When LaZnAl (Imma) is calculated with r2SCAN, the Vzz(La) is 5.34 ×10²¹ V/m², the asymmetry parameter of the electric field gradient at La is 0.96, the magnitude of CQ(La) is 26.6 MHz, the La NQR frequency ν_NQR (highest line) is 5.14 MHz, the Vzz(Zn) is 1.53 ×10²¹ V/m² and the asymmetry parameter of the electric field gradient at Zn is 0.87.

We ran r2SCAN on Sc₂Cr₄Ge₅ (Ibam) and found that its Vzz(Sc) is 1.22 ×10²¹ V/m², its asymmetry parameter of the electric field gradient at Sc is 0.20, its magnitude of CQ(Sc) is 6.51 MHz and its Sc NQR frequency ν_NQR (highest line) is 1.39 MHz.